Simulation summary

crystal	space group	system	method	remark	linear specific heat coefficient γ [mJ/(mol K²)]	experiment
Co3Ni	P-6m2	(0001)-plane biaxial strain: -0.5%	PBEsol+DMFT	-	55.16	-
FeAlGe	P4/nmm	shear strain of +4.5% between the [110] and [001] directions	PBEsol+DMFT	-	5.049	-
RuSb	Pnma	-	PBEsol+DMFT	-	5.848	-
FeSn4	P4/mcc	(101) surface, 4.2 Å film	PBEsol+DMFT	-	42.955	-
Co8FeRu5Ni2	I-42m	-	PBEsol+DMFT	-	121.98	-
Nb6FeAs2	P-62m	-	PBEsol+DMFT	-	19.377	-
Ta2NbRu	P4/mmm	-	PBEsol+DMFT	-	5.156	-
TiFe2Sn	P4/mmm	in the TiFe2Al lattice	PBEsol+DMFT	-	1.064	-
PdAu2	R-3m	-	PBEsol+DMFT	-	2.232	-
ZrV2N	P4/nmm	-	PBEsol+DMFT	-	10.164	-
Ta3NbC4	Fmm2	in the NbW3C4 lattice	PBEsol+DMFT	-	14.256	-
Nb2H	C2/m	-	PBEsol+DMFT	-	4.398	-
FeIr2Zn	P4/mmm	-	PBEsol+DMFT	not the ground state	26.716	-
RhCuO3	C2/m	-	PBEsol+DMFT	-	16.610	-
MoW2Al6	C222	at p = 6 GPa	PBEsol+DMFT	-	13.626	-
ZrCo2P2	P-3m1	-	PBEsol+DMFT	-	14.145	-
MnFePt	Imm2	in the MnFeNi lattice	PBEsol+DMFT	-	15.486	-
ScPtPdZn	I-4m2	-	PBEsol+DMFT	-	3.620	-
Zr4FeCo	I422	-	PBEsol+DMFT	-	16.218	-
ScCo2Sn	P4/mmm	-	PBEsol+DMFT	doubtful: the result may owe much to the strain of another method's geometry	23.068	-
LaPdSi	P6_3/mmc	-	PBEsol+DMFT	-	5.181	-
Ta5Mn4Fe	P4/mmm	at p = 16 GPa	PBEsol+DMFT	-	13.13	-
V5Mn6Si	Cmmm	-	PBEsol+DMFT	-	31.20	-
L12 PtNi3	-	(110)-plane biaxial strain: -2%	PBEsol+DMFT	-	37.944	-
Ru4SiGe	Pmn2_1	-	PBEsol+DMFT	-	15.894	-
In3Cu2Co2Sb3	P3m1	-	PBEsol+DMFT	-	15.33	-
NbTe2 (niobium ditelluride)	Fmm2	-	PBEsol+DMFT	-	9.027	NbTe2 (C2/m): Sommerfeld coefficient = 3 mJ/(mol K²)
Fe5BGe2	I4/mcm	+2% biaxial strain in the (100) plane	PBEsol+DMFT	-	86.00	-
Fe3Ir	P6_3/mmc	(0001)-plane biaxial strain: +3%	PBEsol+DMFT	-	19.316	-
TiTa2Ge2	P4/mbm	(100) slab, thickness t = 6.7 Å	PBEsol+DMFT	-	12.000	-
Rh2CdHg3	Cmmm	-	PBEsol+DMFT	-	5.214	-
Hf2Mn3Fe	R-3m	+1% uniaxial strain along [0001]	PBEsol+DMFT	-	47.634	-